Calculated properties

| Formula | Space group | Theory | Result |
|---|---|---|---|
| Nb2SSe3 | P3m1 | LDA | unit-cell volume 122.8 Å³; number of formula units Z 1 |
| LiSbO₃ (lithium antimonate) | R3c | r2SCAN | cell volume V (hexagonal axes, 30 atoms) 306.9 Å³ |
| In₈Sn₂Bi | C2/m | r2SCAN | unit cell volume (Z = 2) 613.4 Å³; volume per atom 27.88 Å³ |
| Na₂Mn₂USe₆ | C2/m | r²SCAN+rVV10 | unit cell volume 534.8 Å³; number of formula units Z 2; volume per atom 24.31 Å³ |
| Ga₂AlInSe₂S₂ | Cm | PET-OMat-S+D3(BJ) (machine-learned potential) | cell volume V 384.0 Å³; number of formula units Z 2 |
| CsFe2As2 | I4/mmm | PBEsol | conventional cell volume 207.5 Å³; number of formula units Z 2 |
| HfZrN₂O | Cm | PBEsol | unit cell volume 354.2 Å³; number of formula units Z 6 |
| CsLiSO₄ (cesium lithium sulfate) | Pnma | r²SCAN+rVV10 | unit cell volume (28 atoms) 438.2 Å³ |
| Sc₄RuAg₃ | P4/mmm | r2SCAN | volume of the conventional unit cell (8 atoms) 151.7 Å³; volume per atom 18.97 Å³ |
| Ba₃Ta₂Se₉ | P2₁/c | r²SCAN+D3 | unit cell volume 1595 Å³; number of atoms in the cell 56 |
| Ca₃Ga₃As₄ | P2₁/m | r2SCAN | unit-cell volume 951.6 Å³; number of atoms in the cell 40 |
| SrMgNiH₄ | P2₁3 | r2SCAN | unit cell volume (28 atoms) 324.8 Å³; volume per atom 11.60 Å³ |
| Mn2Cr(PO4)3 | C2/c | r²SCAN+U | cell volume (72 atoms) 841.7 Å³ |
| MgSc3Hf4N8 | R-3m | r2SCAN | unit cell volume (hexagonal axes, Z = 3) 546.7 Å³ |
| LaTi₂TaO₈ | I4̄m2 | PBEsol+U | volume of the conventional unit cell (Z = 2) 314.0 Å³ |
| Ni₃Te₄ | R3̄m | r2SCAN | cell volume (hexagonal axes) 433.0 Å³; number of formula units Z 3; volume per atom 20.62 Å³ |
| Nb₂V₂GeSi | P4mm | HSE06 | cell volume 88.86 Å³; number of formula units Z 1; volume per atom 14.81 Å³ |
| Lu₂S₃O | Cm | HSE06 | unit cell volume 240.0 Å³; number of formula units Z 2 |
| CoCuGaAs | Pmn2₁ | PET-OMat-S (machine-learned potential) | unit cell volume (Z = 2) 113.3 Å³ |
| YScInN₃ | P3m1 | PBE | cell volume (6 atoms) 78.85 Å³; volume per atom 13.14 Å³ |
| Fe₂Ni₂Al | R3̄m | optB86b-vdW | unit-cell volume (hexagonal axes) 171.8 Å³; number of formula units Z 3; volume per atom 11.45 Å³ |
| Fe7InAl4 | P-3m1 | HSE06 | conventional cell volume 164.6 Å³; number of formula units Z 1; volume per atom 13.72 Å³ |
| Ba3In2P4 | C2/c | HSE06 | unit-cell volume 1088 Å³; number of atoms in the cell 36; volume per atom 30.21 Å³ |
| wurtzite BeTe | P63mc | PET-OMat-S (machine-learned potential) | conventional cell volume 90.94 Å³; number of formula units Z 2 |